Simulation summary

[LDA] Ba2HfTiO6 (Pmm2): unit cell volume = 133.0 Å³, number of formula units Z = 1
[PBEsol] Rh2Cu3Ni3Pd4 (I4/mmm): volume of the unit cell = 303.8 Å³, number of formula units Z = 2
[GFN1-xTB (tight binding)] zinc blende BP (F-43m): volume of the unit cell (Z = 4) = 95.75 Å³
[r2SCAN] AgCuZn2 (I-4m2): volume of the unit cell (8 atoms) = 112.5 Å³, volume per atom = 14.06 Å³
[MACE-MPA-0 (machine-learned potential)] BaCa2SrTaNbO9 (P3m1): unit-cell volume (Z = 1) = 243.7 Å³, volume per atom = 16.25 Å³
[PBEsol+D3(BJ)] SnZnSe2 (P3m1): cell volume V (8 atoms) = 202.7 Å³
[r2SCAN] SrCu3Si2 (P6/mmm): cell volume V = 96.06 Å³, number of formula units Z = 1
[optB86b-vdW] vacancy-ordered double perovskite Rb2PdBr6: unit cell volume (36 atoms) = 1103 Å³
[r2SCAN] Al5BN5P (Cm): unit cell volume = 262.0 Å³, number of formula units Z = 2
[r2SCAN+rVV10] CsLiZrBr6 (P-31c): cell volume V = 664.2 Å³, number of atoms in the cell = 18, volume per atom = 36.90 Å³
[PBEsol] Cu4Al4Te3SeS4 (P1): unit cell volume (16 atoms) = 344.4 Å³
[r2SCAN+D3(BJ)] ordered ZrS0.5Se1.5 (Cm): unit-cell volume = 298.6 Å³, number of atoms in the cell = 12
[PET-OMAD-S+D3(BJ) (machine-learned potential)] GeSiO4 (P21/c): volume of the unit cell = 102.0 Å³, number of formula units Z = 2, volume per atom = 8.499 Å³
[LDA] MgTiN2 (I41/amd): unit cell volume (16 atoms) = 149.4 Å³, volume per atom = 9.335 Å³
[CHGNet 0.3.0 (machine-learned potential)] AgSe (F-43m): cell volume V = 217.4 Å³, number of formula units Z = 4
[PBEsol] PbSnZnTe3 (Imm2): unit-cell volume = 345.2 Å³, number of formula units Z = 2
[PBE+D3(BJ)] ordered Al0.25In0.75N (P-6m2): unit-cell volume = 148.1 Å³, number of atoms in the cell = 8
[SevenNet-l3i5 (machine-learned potential)] Hg2ZnSSe2 (Cm): unit cell volume (Z = 2) = 323.6 Å³
[PBEsol] fcc Ti: conventional cell volume = 66.55 Å³, number of atoms in the cell = 4
[OFR2] AlInGa2As3Sb (Amm2): cell volume V (16 atoms) = 405.5 Å³
[PBEsol] InAl2P3 (P3m1): volume of the conventional unit cell (6 atoms) = 132.1 Å³, volume per atom = 22.02 Å³
[SCAN] Pb2CaNSb (P4/mmm): unit-cell volume (5 atoms) = 121.4 Å³
[PBEsol] KHgCl3 (Pm-3m): volume of the unit cell = 142.7 Å³, number of atoms in the cell = 5
[r2SCAN] HfRuGe (Ima2): conventional cell volume = 581.2 Å³, number of formula units Z = 12
[HSE06] MoMnAl (I4mm): cell volume V = 79.38 Å³, number of formula units Z = 2
[r2SCAN] La3Ni3Sb4 (I-43d): unit cell volume (Z = 4) = 932.8 Å³, volume per atom = 23.32 Å³
[r2SCAN] Ba2Al7Ge (P-4m2): conventional cell volume = 236.3 Å³, number of atoms in the cell = 10
[r2SCAN] Sr2Ir2Si5Ge (Amm2): conventional cell volume = 371.4 Å³, number of formula units Z = 2, volume per atom = 18.57 Å³
[r2SCAN] Mg3NiPd2 (P4/mmm): volume of the conventional unit cell = 90.30 Å³, number of atoms in the cell = 6, volume per atom = 15.05 Å³
[r2SCAN+D4] GaGe2Si15Te2 (Cmc21): cell volume V (160 atoms) = 3552 Å³
[r2SCAN] Zr2NiGa3 (P63/mmc): unit cell volume (12 atoms) = 193.4 Å³
[PBEsol] B2 PtMn (Pm-3m) (remark: not the ground state): cell volume V (Z = 1) = 29.13 Å³, volume per atom = 14.56 Å³